[WC] hexagonal close-packed Ti: volume of the unit cell (2 atoms) = 33.50 Å³
[HISS] TiCo (Pnma) (remark: doubtful: it relaxed to a cell whose proportions differ from the given one's by over 8%): unit-cell volume (8 atoms) = 101.9 Å³
[r2SCAN] VNi5 (F-43m): cell volume = 265.1 Å³, number of atoms in the cell = 24
[r2SCAN] SrAl3CmO7 (Cmm2): volume of the unit cell = 637.0 Å³, number of atoms in the cell = 48
[AM05+U] CdHgS2 (R3m): volume of the conventional unit cell (hexagonal axes) = 610.0 Å³, number of formula units Z = 6
[r2SCAN] Mg2RhAl6 (P-3m1): unit cell volume (9 atoms) = 157.2 Å³, volume per atom = 17.47 Å³
[r2SCAN] AuIn2S3Cl (R-3m): volume of the unit cell (hexagonal axes) = 976.9 Å³, number of formula units Z = 6, volume per atom = 23.26 Å³
[PBE] InGa2AlO6 (Cm): volume of the unit cell = 232.5 Å³, number of formula units Z = 2
[rVV10] Co3S4 (Fd-3m): cell volume V (56 atoms) = 837.2 Å³
[r2SCAN] LaIrSn2 (Cmcm): unit cell volume (Z = 4) = 401.3 Å³
[HSE12+SOC] CaZn2Ga3 (P6/mmm): unit cell volume = 115.9 Å³, number of formula units Z = 1, volume per atom = 19.31 Å³
[PBEsol] HfZr (P-6m2): unit cell volume = 44.09 Å³, number of formula units Z = 1
[rev-vdW-DF2] SnHfS3Te (P3m1): cell volume V = 150.4 Å³, number of formula units Z = 1, volume per atom = 25.06 Å³
[PBE] CdBeSeTe (P3m1): unit cell volume = 104.4 Å³, number of formula units Z = 1
[PBE] CaMgSc2O5 (Cmcm): unit cell volume = 419.0 Å³, number of formula units Z = 4, volume per atom = 11.64 Å³
[MACE-MPA-0 (machine-learned potential)] Ba2Hf2ZrO8 (C2/m): unit cell volume = 440.1 Å³, number of atoms in the cell = 26